Calculated properties

tetragonal ScMnNiP2 (I-4m2, tetragonal) by r2SCAN meta-GGA => free-carrier plasma energy without interband screening 1.90 eV, minimum unscreened ħω_p over polarizations 1.49 eV, energy of the lowest-lying plasmon 20.21 eV, LSPR quality factor −ε′/ε″ (λ = 633 nm) 0.13, solar energy absorption of an opaque layer 45 %, light transmittance τ_v of a 10 nm layer 27 %
orthorhombic Fe2Al (Cmcm, orthorhombic) by r2SCAN meta-GGA => free-carrier plasma energy without interband screening 5.33 eV, minimum unscreened ħω_p over polarizations 5.01 eV, energy of the lowest-lying plasmon 18.30 eV, LSPR quality factor −ε′/ε″ (λ = 633 nm) 0.26, solar energy absorption of an opaque layer 37 %, light transmittance τ_v of a 10 nm layer 32 %
tetragonal BaHgIn3 (I4mm, tetragonal) by r2SCAN meta-GGA => free-carrier plasma energy without interband screening 5.08 eV, minimum unscreened ħω_p over polarizations 3.90 eV, energy of the lowest-lying plasmon 9.70 eV, LSPR quality factor −ε′/ε″ (λ = 633 nm) 0.16, solar energy absorption of an opaque layer 38 %, light transmittance τ_v of a 10 nm layer 20 %
monoclinic NbTeSe2 (P2/m, monoclinic) by r2SCAN+rVV10 => free-carrier plasma energy without interband screening 3.80 eV, minimum unscreened ħω_p over polarizations 1.43 eV, energy of the lowest-lying plasmon 19.59 eV, LSPR quality factor −ε′/ε″ (λ = 633 nm) 0.49, solar energy absorption of an opaque layer 47 %